r2SCAN meta-GGA gives MnFe2 [Immm] a largest sphere-integrated spin magnetic moment of 3.40 Bohr magnetons. DD-RSH-CAM predicts that a nitrogen vacancy in K₃N₁₁P₆ [P4₁32, cubic] (12d: 0.12, 0.2, 0.45) (remark: further charges may be stable) has a (+/0) thermodynamic transition level above the valence band edge of 4.24 eV, a (+/0) thermodynamic transition level below the conduction band edge of 2.71 eV, a (0/-) thermodynamic transition level above the valence band edge of 4.60 eV, a (0/-) thermodynamic transition level below the conduction band edge of 2.35 eV, a (-/2-) thermodynamic transition level above the valence band edge of 5.64 eV and a (-/2-) thermodynamic transition level below the conduction band edge of 1.30 eV. r2SCAN with HSE06 band edges gives an aluminum antisite on the tantalum site in AlTaO₄ (aluminium tantalate) [I4₁md, tetragonal] (remark: further charges may be stable) an emission bandwidth at 300 K for electron capture by a center of charge -1 of 0.74 eV. r2SCAN meta-GGA gives Bi₂O₇TaY [Imma, orthorhombic] a ΔEf of -2.5 eV per atom. r2SCAN meta-GGA gives BiGaIn₁₄ [P4/mmm, tetragonal] a real permittivity ε′ at 633 nm of -39 and an Im(ε) at 633 nm of 20. r2SCAN + SOC gives AuCoRh₂Sc₄ [R3̄m, rhombohedral] an orbital magnetic moment of cobalt with spins along c of 0.051 Bohr magnetons and a Co orbital magnetic moment (spin quantization axis along a) of 0.049 Bohr magnetons. r2SCAN + SOC predicts that CrKLiO₄ [Pna2₁, orthorhombic] has a spin splitting of the valence band of 0.00 meV and a magnitude of the conduction-band spin splitting of 0.00 meV. r2SCAN meta-GGA predicts that AgMg₄Sr₅ [P4/mmm, tetragonal] has a ΔEf of -0.1 eV per atom. HSE06 + SOC gives holes in the valence band of Ba₂FO₃Y [P4/nmm, tetragonal] a thermoelectric power at 300 K and a carrier density of 1e+18 cm⁻³ of 603 μV K⁻¹, a thermoelectric power at 300 K and a carrier density of 1e+19 cm⁻³ of 407 μV K⁻¹, a thermoelectric power at 300 K and a carrier density of 1e+20 cm⁻³ of 224 μV K⁻¹ and a thermoelectric power at 300 K and a carrier density of 1e+21 cm⁻³ of 122 μV K⁻¹. HSE06 hybrid DFT predicts that Ag₂Ni₅ [I4/mmm, tetragonal] (remark: doubtful: the cell isn't fully relaxed) has an electronic DOS in a window of about ±0.2 eV centered on the Fermi energy of 0.448 states/eV per atom, a spin polarisation in the vicinity of the Fermi level of -52.03 % and a highest spin magnetic moment among all atomic sites of 0.949 Bohr magnetons. r2SCAN with HSE06 band edges gives an indium antisite on the tin site in In₄O₁₂Sn₃ [P1, triclinic] (Wyckoff position 1a at (0.26, 0.08, 0.54), chemical potentials most favourable to the defect) a midgap formation energy of 1.17 eV. r2SCAN+U predicts that Tl3Cu2PdF9 [C2] has a distance to the convex hull of 13 meV atom⁻¹, a theoretical density of 7.67 g/cc and a formation energy with SOC of -1.803 eV per atom. HSE06 + SOC predicts that In₀.₇₅Ga₀.₂₅As₀.₈₁₂₅Sb₀.₁₈₇₅/In₀.₆₂₅Al₀.₃₇₅As₀.₄₃₇₅Sb₀.₅₆₂₅, coherently strained to (001)-oriented InAs has a conduction-band edge of the second layer above that of the first layer of 0.698 eV, a valence-band edge of the first layer above that of the second layer of -0.120 eV, a calculated bandgap of the first layer of 0.164 eV and a calculated bandgap of the second layer of 0.742 eV. r2SCAN meta-GGA predicts that CrGa₄Ru₅ [P4/mmm, tetragonal] (remark: metallic, and in good metals electrons carry most of the heat) has a Pugh's ratio B/G of 2.04, a longitudinal speed of sound of 6.02 km s⁻¹, a speed of sound (transverse waves) of 3.28 km s⁻¹, a mean sound velocity vm of 3.66 km s⁻¹, a Debye temperature of 459 K and a minimum lattice contribution to the thermal conductivity of 1.2 W/(m K). r2SCAN+rVV10 predicts that AsBa₂GeSb [P2₁/m, monoclinic] has a λ at the reflectance dip of 620 nm and a minimum reflectance of the dip of 32 %. r2SCAN meta-GGA predicts that B₄Ir₅Ru [C2/m, monoclinic] has a single-crystal elastic constant C46 of 32.5 GPa. r2SCAN meta-GGA gives CaV₂O₆ (calcium metavanadate) [C222, orthorhombic] a m*h,a of 1.7 m_0, a hole effective mass along [001] of 19 m_0 and a b-axis hole effective mass of 21 m_0. r2SCAN meta-GGA gives Cu₃Sb₄Sr₂Zn [P4̄m2, tetragonal] a mean net atomic charge of Sr from Bader analysis of 1.43 e, a mean net atomic charge of Cu from Bader analysis of -0.13 e, a mean net atomic charge of Zn from Bader analysis of 0.24 e and a mean net atomic charge of Sb from Bader analysis of -0.68 e. MEAM (force field) gives CoNi₇ [Fm3̄m, cubic] (biaxial ε∥ = -1.5%, (001) plane) an average volume per atom of 11 A^3/atom. r2SCAN meta-GGA gives HfRu₂Zn [P4/mmm, tetragonal] a Fermi-level density of states of 0.77 per eV per atom. r2SCAN meta-GGA predicts that Bi₄Pt₃ [C2/m, monoclinic] has an unscreened Drude plasma energy of 4.91 eV, a minimum principal-axis bare plasma energy ħω_p,min of 3.85 eV, a first (lowest) plasmon energy of 14.32 eV, a localized surface plasmon resonance quality factor −ε1/ε2 at 633 nm of 0.59, a solar absorptivity of the opaque material of 32 % and a luminous transmittance of a 10 nm thick film of 22 %. HSE06 hybrid DFT predicts that cubic niobium(IV) carbide has an electronic DOS in a window of about ±0.4 eV centered on the Fermi energy of 0.295 states/eV per atom. r2SCAN meta-GGA predicts that YPd3Ag2 [Cmmm] has an Y 4d PDOS at EF (states/eV/Y atom) of 0.36, a Pd 4d PDOS at EF (states/eV/Pd atom) of 0.13 and an Ag 4d PDOS at EF (states/eV/Ag atom) of 0.042. r2SCAN + SOC gives Bi₂MgPd₂Ti [I4̄2d, tetragonal] a spin splitting of the valence band of 0.00 meV and a magnitude of the conduction-band spin splitting of 0.00 meV. r2SCAN meta-GGA predicts that Ca₂Ga₂Ni [C2/m, monoclinic] has a K0 of 52 GPa. r2SCAN meta-GGA gives Ba₆GeSn₂ [P6̄2m, hexagonal] a DOS at EF with SOC of 0.02 per eV per atom. r2SCAN+D4 gives příbramite (copper antimony diselenide) [Pnma, orthorhombic] a theoretical density of 6.05 g/cc and an energy relative to the most stable decomposition products of 85 meV atom⁻¹. r2SCAN meta-GGA gives C14 Fe₂Ti a Vzz at the Ti nucleus of 0.00 ×10²¹ V/m². r2SCAN with independent particles and HSE06's gap, at 589 nm predicts that Sr6N3Cl2F [P-3m1] (gap: HSE06, wavelength: 589, thickness: 500) has a n at 589 nm (for ħω < direct Eg) of 2.16 and a Δn at 589 nm (for hν < direct Eg) of 0.003. r2SCAN+U predicts that AmCa₃Mn₂O₈ [P4mm, tetragonal] has a ΔEf of -2.8 eV per atom. HSE06 hybrid DFT predicts that F₄MnSb [I4₁/amd, tetragonal] has a size of the largest magnetic moment inside any manganese atomic sphere of 4.09 Bohr magnetons and a size of the largest magnetic moment inside any antimony atomic sphere of 0.12 Bohr magnetons. r2SCAN meta-GGA gives FePt₄ [I4/m, tetragonal] a single-crystal elastic constant C11 of 338 GPa, a single-crystal elastic constant C12 of 195 GPa, a single-crystal elastic constant C13 of 212 GPa, a single-crystal elastic constant C33 of 310 GPa, a single-crystal elastic constant C44 of 99.6 GPa and a single-crystal elastic constant C66 of 77.6 GPa.